Hf2ZrAl2 (P4/mbm, #127) was studied in r2SCAN meta-GGA, where its Fermi-level density of states g(EF) in the presence of SOC equals 0.93 per eV per atom and its cohesion energy calculated with SO coupling equals 5.34 eV per atom.